Ba3Sn4 (P42/mnm) by r²SCAN → average Bader volume of Ba 31.6 Å³, average Bader volume of Sn 42.5 Å³
tetragonal ZnCN2 (I-42d), lithium on the zinc site (Li_Zn), in equilibrium with the phases into which the crystal would decompose by r2SCAN with HSE06 band edges (remark: further charges may be stable) → formation energy (charge +1, Fermi level at VBM) 2.71 eV, formation energy (charge 0, Fermi level at VBM) 2.08 eV, formation energy (charge -1, Fermi level at VBM) 3.17 eV
tetragonal Rh5V4Sb5 (I-4) by r²SCAN → DOS effective mass m_d* of the conduction band 2.2 m_e, effective density of states for electrons at room temperature 8e+19 cm⁻³, energy of the next conduction band above the lowest one 0.23 eV, m_h* 1.9 m_e, hole DOS mass m_dh 4.7 m_e, effective density of states at the valence band edge at room temperature 2.5e+20 cm⁻³
orthorhombic NiPS (Pca21) by r²SCAN → electric field gradient V_zz at S 7.87 ×10²¹ V/m², electric field gradient asymmetry η at the sulfur nucleus 0.16, unsigned quadrupole coupling constant (QCC) of S 13.2 MHz, highest nuclear quadrupole resonance frequency of sulfur 6.63 MHz
monoclinic PbIBr2 (C2/m) by GLLB-SC → calculated smallest direct gap 1.842 eV
monoclinic Ga2Te5 (Cc), missing tellurium atom (v_Te), site 4a at 0.0 0.24 0.73, in the growth that favours it most by r2SCAN+rVV10 with HSE06 band edges (remark: further charges may be stable) → formation energy (charge +2, Fermi level at VBM) 1.24 eV, formation energy (charge 0, Fermi level at VBM) 1.14 eV
orthorhombic HfO3 (Cmcm) by DD-RSH-CAM → calculated smallest direct gap 7.264 eV, median energy of optical transitions 14.44 eV
rhombohedral Sn2Zn2Mg2Ba (R-3m) by r²SCAN → N_5d(E_F) of Ba in states/(eV·Ba atom) 0.44, N_3d(E_F) of Zn in states/(eV·Zn atom) 0.005, N_5s(E_F) of Sn in states/(eV·Sn atom) 0.011, N_5p(E_F) of Sn in states/(eV·Sn atom) 0.18